{"formula": "In2GeSe", "sg": "I-42d", "xc": "r²SCAN+rVV10", "conventional cell volume [Å³]": 466.9, "number of formula units Z": 4}
{"formula": "A-La₂O₃", "xc": "DFT-HSE06", "conventional cell volume (5 atoms) [Å³]": 81.65, "volume per atom [Å³]": 16.33}
{"formula": "Zr4Ti4Si3Ge", "sg": "I4mm", "xc": "HISS", "conventional cell volume [Å³]": 420.9, "number of atoms in the cell": 24}
{"formula": "Hf2GaSi", "sg": "Pmn21", "xc": "DFT-PBEsol", "conventional cell volume (Z = 2) [Å³]": 139.4, "volume per atom [Å³]": 17.42}
{"formula": "As₄Ba₈SSe", "sg": "F4̄3m, #216", "xc": "DFT-HSE06", "conventional cell volume [Å³]": 2508, "number of formula units Z": 4}
{"formula": "ordered WSe₁.₅Te₀.₅", "sg": "P3m1, #156", "xc": "rev-vdW-DF2", "conventional cell volume [Å³]": 130.4, "number of atoms in the cell": 6}
{"formula": "cubic HfO₃Sn", "xc": "DFT-PBEsol", "conventional cell volume (Z = 1) [Å³]": 69.17}
{"formula": "MgCu2-type HfMo₂", "xc": "DFT-r2SCAN", "conventional cell volume [Å³]": 429.1, "number of atoms in the cell": 24}
{"formula": "Al₄GaN₂P₃", "sg": "I4̄m2, #119", "xc": "DFT-r2SCAN", "conventional cell volume [Å³]": 314.4, "number of formula units Z": 2}
{"formula": "L12 LaSn3", "sg": "Pm-3m", "xc": "DFT-r2SCAN", "conventional cell volume [Å³]": 110.5, "number of formula units Z": 1}
{"formula": "S₃SeW₂", "sg": "Cm, #8", "xc": "PBE+D3(BJ)", "conventional cell volume [Å³]": 215.8, "number of formula units Z": 2}
{"formula": "IrRh₂", "sg": "I4/mmm, #139", "xc": "DFT-r2SCAN", "conventional cell volume [Å³]": 83.28, "number of formula units Z": 2}
{"formula": "Cr₃S₈Ta", "sg": "R3̄m, #166", "xc": "DFT-r2SCAN", "conventional cell volume (hexagonal axes, Z = 3) [Å³]": 681.5}
{"formula": "O₅RuV₂", "sg": "P1, #1", "xc": "r²SCAN+U", "conventional cell volume (16 atoms) [Å³]": 165.3, "volume per atom [Å³]": 10.33}
{"formula": "O₃ZnZr", "sg": "R3̄, #148", "xc": "DFT-r2SCAN", "conventional cell volume (hexagonal axes, 30 atoms) [Å³]": 349.8, "volume per atom [Å³]": 11.66}
{"formula": "Cs₂ScTe₄Y", "sg": "P3̄m1, #164", "xc": "DFT-r2SCAN", "conventional cell volume [Å³]": 304.4, "number of formula units Z": 1, "volume per atom [Å³]": 38.05}